Calculations on In2Ni in Fm-3m, cubic with r2SCAN yield a unit cell volume (Z = 4) of 234.4 Å³.
Calculations on Gd5Ir2Zn4 in Pbam, orthorhombic with PBE+U yield a unit cell volume of 499.8 Å³ and a number of atoms in the cell of 22.
With PBE, we obtain for β-tin nitride a unit cell volume of 240.2 Å³ and a number of formula units Z of 2.
Calculations on HfSb3V2 in Cmcm, orthorhombic with PBE yield a unit cell volume of 483.6 Å³ and a number of formula units Z of 4.
With r2SCAN, we obtain for BaCu7P16Tl3 in P-43n, cubic a unit cell volume (Z = 2) of 979.6 Å³.
Calculations on CuF6Hf in R-3, rhombohedral with SevenNet-0 (machine-learned potential) yield a unit cell volume (hexagonal axes) of 364.7 Å³, a number of formula units Z of 3 and a volume per atom of 15.20 Å³.
With r2SCAN, we obtain for TaAlGe in C2/c a unit cell volume (Z = 4) of 193.9 Å³ and a volume per atom of 16.16 Å³.
Calculations on CuGe2O7P in R3, rhombohedral with r²SCAN+rVV10 yield a unit cell volume (hexagonal axes, 33 atoms) of 419.1 Å³.
Calculations on PbSe2Te3Zn4 in C2/m, monoclinic with HSE06 yield a unit cell volume (Z = 2) of 475.5 Å³.
Calculations on Hg2STe2Zn in I-4m2, tetragonal with r2SCAN yield a unit cell volume (Z = 2) of 359.0 Å³ and a volume per atom of 29.92 Å³.
Calculations on orthorhombic barium titanate with LDA yield a unit cell volume of 123.6 Å³ and a number of formula units Z of 2.
With r2SCAN, we obtain for Au2Cu3 in C2/m, monoclinic a unit cell volume of 140.4 Å³ and a number of atoms in the cell of 10.
With r²SCAN+U, we obtain for CrNa3O4 in Pnma, orthorhombic a unit cell volume (32 atoms) of 472.6 Å³.
With PBE+D3, we obtain for Ga5AlAs6 in Cm a unit cell volume (Z = 2) of 568.8 Å³.
Calculations on Ca2TiSnO6 in Amm2 with MACE-MPA-0 (machine-learned potential) yield a unit cell volume (20 atoms) of 278.7 Å³.
Calculations on PdS3Si in C2/m, monoclinic with optB86b-vdW yield a unit cell volume of 414.2 Å³, a number of atoms in the cell of 20 and a volume per atom of 20.71 Å³.
Calculations on CaCuSi2 in P63/mmc, hexagonal with r²SCAN+rVV10 yield a unit cell volume (8 atoms) of 145.1 Å³ and a volume per atom of 18.13 Å³.
Calculations on trinickel boride (Ni3B) in I-42m, tetragonal with PBEsol yield a unit cell volume of 288.2 Å³ and a number of formula units Z of 8.
Calculations on Ta2VW3 in Cmmm, orthorhombic with PET-MAD-S 1.6 (machine-learned potential) yield a unit cell volume of 194.0 Å³ and a number of formula units Z of 2.
Calculations on HfIn5Rh in P4/mmm, tetragonal with LDA yield a unit cell volume (7 atoms) of 142.7 Å³ and a volume per atom of 20.38 Å³.
With PET-OMAD-S (machine-learned potential), we obtain for magnesium metasilicate post-perovskite a unit cell volume of 163.8 Å³ and a number of formula units Z of 4.
With LDA, we obtain for zirconium nitride (ZrN) in P-62m, hexagonal a unit cell volume (Z = 3) of 75.75 Å³ and a volume per atom of 12.62 Å³.
Calculations on CsHgGaSe3 in C2/c with r²SCAN+rVV10 yield a unit cell volume (96 atoms) of 2960 Å³.
Calculations on B19 PdTi with r²SCAN+D3 yield a unit cell volume (4 atoms) of 60.84 Å³.